Simulation summary

Calculations on SrCaRhGa (R3m) with r2SCAN+rVV10 yield a Bader partial charge averaged over Sr sites of 1.08 e, a Bader partial charge averaged over Ca sites of 0.91 e, a Bader partial charge averaged over Rh sites of -1.68 e and a Bader partial charge averaged over Ga sites of -0.31 e.

Calculations on La2Cu2O5 (Pbam) with DFT-r2SCAN yield a Bader partial charge averaged over La sites of 2.13 e, a Bader partial charge averaged over Cu sites of 1.07 e and a Bader partial charge averaged over O sites of -1.28 e.

With DFT-r2SCAN, we obtain for Hf2MnIr (P4/mmm) a Bader partial charge averaged over Hf sites of 1.50 e, a Bader partial charge averaged over Mn sites of -0.76 e and a Bader partial charge averaged over Ir sites of -2.24 e.

Calculations on BiAmO3 (C2/m) with DFT-r2SCAN yield a Bader partial charge averaged over Bi sites of 1.80 e, a Bader partial charge averaged over Am sites of 2.09 e and a Bader partial charge averaged over O sites of -1.30 e.

With DFT-r2SCAN, we obtain for MgHfB4 (P6/mmm) a Bader partial charge averaged over Mg sites of 1.68 e, a Bader partial charge averaged over Hf sites of 1.73 e and a Bader partial charge averaged over B sites of -0.85 e.

With DFT-r2SCAN, we obtain for Lu2ZnO4 (C2/m) a Bader partial charge averaged over Lu sites of 2.19 e, a Bader partial charge averaged over Zn sites of 1.22 e and a Bader partial charge averaged over O sites of -1.40 e.

Calculations on TiRhIrZn (F-43m) with DFT-r2SCAN yield a Bader partial charge averaged over Ti sites of 1.59 e, a Bader partial charge averaged over Rh sites of -0.73 e, a Bader partial charge averaged over Ir sites of -1.27 e and a Bader partial charge averaged over Zn sites of 0.41 e.

Calculations on Ta4Nb2Ga3C3 (C2/c) with DFT-r2SCAN yield a Bader partial charge averaged over Ta sites of 1.35 e, a Bader partial charge averaged over Nb sites of 1.26 e, a Bader partial charge averaged over Ga sites of -0.68 e and a Bader partial charge averaged over C sites of -1.96 e.

Calculations on Mg4PdAu5 (C2/m) with DFT-r2SCAN yield a Bader partial charge averaged over Mg sites of 1.62 e, a Bader partial charge averaged over Pd sites of -0.80 e and a Bader partial charge averaged over Au sites of -1.14 e.

Calculations on In8Ga6Sn (R-3) with DFT-r2SCAN yield a Bader partial charge averaged over In sites of 0.11 e, a Bader partial charge averaged over Ga sites of -0.12 e and a Bader partial charge averaged over Sn sites of -0.19 e.

With DFT-r2SCAN, we obtain for Ti4NiIr3 (I4/mmm) a Bader partial charge averaged over Ti sites of 1.48 e, a Bader partial charge averaged over Ni sites of -0.74 e and a Bader partial charge averaged over Ir sites of -1.73 e.

Calculations on Ti6Rh7Ga16 (Fm-3m) with DFT-r2SCAN yield a Bader partial charge averaged over Ti sites of 1.27 e, a Bader partial charge averaged over Rh sites of -1.20 e and a Bader partial charge averaged over Ga sites of 0.05 e.

Calculations on C4H6N2O4 (P-1) with r2SCAN+rVV10 yield a Bader partial charge averaged over C sites of 1.42 e, a Bader partial charge averaged over H sites of 0.30 e, a Bader partial charge averaged over O sites of -1.21 e and a Bader partial charge averaged over N sites of -1.32 e.

With DFT-r2SCAN, we obtain for V3Rh3Pd2 (Pmmm) a Bader partial charge averaged over V sites of 1.11 e, a Bader partial charge averaged over Rh sites of -0.63 e and a Bader partial charge averaged over Pd sites of -0.73 e.

With r2SCAN+U, we obtain for CsPu3O9 (P-1) a Bader partial charge averaged over Cs sites of 0.92 e, a Bader partial charge averaged over Pu sites of 2.69 e and a Bader partial charge averaged over O sites of -1.00 e.

With r2SCAN+rVV10, we obtain for V2CSe2 (R-3m) a Bader partial charge averaged over V sites of 1.46 e, a Bader partial charge averaged over C sites of -1.76 e and a Bader partial charge averaged over Se sites of -0.58 e.

With DFT-r2SCAN, we obtain for PuB2C (R-3m) a Bader partial charge averaged over Pu sites of 1.62 e, a Bader partial charge averaged over B sites of 0.36 e and a Bader partial charge averaged over C sites of -2.33 e.

Calculations on Li3Nb6O11 (P-3m1) with DFT-r2SCAN yield a Bader partial charge averaged over Li sites of 0.91 e, a Bader partial charge averaged over Nb sites of 1.92 e and a Bader partial charge averaged over O sites of -1.29 e.

With r2SCAN+rVV10, we obtain for Rb3NpPu3Te8 (R-3m) a Bader partial charge averaged over Rb sites of 0.79 e, a Bader partial charge averaged over Np sites of 1.72 e, a Bader partial charge averaged over Pu sites of 1.62 e and a Bader partial charge averaged over Te sites of -1.12 e.

With DFT-r2SCAN, we obtain for Ca2Ni12As7 (P-6) a Bader partial charge averaged over Ca sites of 1.37 e, a Bader partial charge averaged over Ni sites of 0.06 e and a Bader partial charge averaged over As sites of -0.49 e.

Calculations on Cs3AgF7 (P4/mbm) with DFT-r2SCAN yield a Bader partial charge averaged over Cs sites of 0.93 e, a Bader partial charge averaged over Ag sites of 1.76 e and a Bader partial charge averaged over F sites of -0.65 e.

Calculations on Ca2YCu9 (P63/mmc) with DFT-r2SCAN yield a Bader partial charge averaged over Ca sites of 1.29 e, a Bader partial charge averaged over Y sites of 1.72 e and a Bader partial charge averaged over Cu sites of -0.48 e.

With DFT-r2SCAN, we obtain for NaNbN2 (R-3m) a Bader partial charge averaged over Na sites of 0.85 e, a Bader partial charge averaged over Nb sites of 2.44 e and a Bader partial charge averaged over N sites of -1.65 e.

With DFT-r2SCAN, we obtain for FeNi5Pt6 (Immm) a Bader partial charge averaged over Fe sites of 0.94 e, a Bader partial charge averaged over Ni sites of 0.40 e and a Bader partial charge averaged over Pt sites of -0.49 e.

Calculations on Sr2Au6ZnGe (C2/m) with DFT-r2SCAN yield a Bader partial charge averaged over Sr sites of 1.50 e, a Bader partial charge averaged over Au sites of -0.62 e, a Bader partial charge averaged over Zn sites of 0.45 e and a Bader partial charge averaged over Ge sites of 0.25 e.

Calculations on Rb3BaCe2S6 (C2/m) with r2SCAN+rVV10 yield a Bader partial charge averaged over Rb sites of 0.80 e, a Bader partial charge averaged over Ba sites of 1.46 e, a Bader partial charge averaged over Ce sites of 1.96 e and a Bader partial charge averaged over S sites of -1.30 e.

With DFT-r2SCAN, we obtain for Y2Mg3Au4 (P-3m1) a Bader partial charge averaged over Y sites of 1.75 e, a Bader partial charge averaged over Mg sites of 1.47 e and a Bader partial charge averaged over Au sites of -1.98 e.

With DFT-r2SCAN, we obtain for Y2PdGe3 (Fmmm) a Bader partial charge averaged over Y sites of 1.72 e, a Bader partial charge averaged over Pd sites of -1.13 e and a Bader partial charge averaged over Ge sites of -0.77 e.

With DFT-r2SCAN, we obtain for Sr2AlSi2 (C2/m) a Bader partial charge averaged over Sr sites of 1.31 e, a Bader partial charge averaged over Al sites of 0.85 e and a Bader partial charge averaged over Si sites of -1.74 e.

With r2SCAN+U, we obtain for Ba2Sr6MnTi7O22 (Cmm2) a Bader partial charge averaged over Ba sites of 1.54 e, a Bader partial charge averaged over Sr sites of 1.61 e, a Bader partial charge averaged over Mn sites of 1.23 e, a Bader partial charge averaged over Ti sites of 2.24 e and a Bader partial charge averaged over O sites of -1.35 e.

Calculations on Y5Mg (C2/m) with DFT-r2SCAN yield a Bader partial charge averaged over Y sites of 0.26 e and a Bader partial charge averaged over Mg sites of -1.30 e.

Calculations on NaAc2TaO6 (P21/c) with DFT-r2SCAN yield a Bader partial charge averaged over Na sites of 0.87 e, a Bader partial charge averaged over Ac sites of 2.29 e, a Bader partial charge averaged over Ta sites of 2.96 e and a Bader partial charge averaged over O sites of -1.40 e.